Calculated properties

Formula	Space group	Functional	Result
Cs3Sc2Te4	P-3m1	r²SCAN+rVV10	volume of the conventional unit cell (9 atoms) 367.6 Å³; volume per atom 40.84 Å³
ilmenite CdO3Sn	-	DFT (PBE)	volume of the conventional unit cell (hexagonal axes, Z = 6) 403.6 Å³